Simulation summary

PBEsol+DMFT gives V2CrIr9 (space group P4/mmm) a coefficient of the T-linear term in the electronic heat capacity of 42.52 mJ/(mol K²).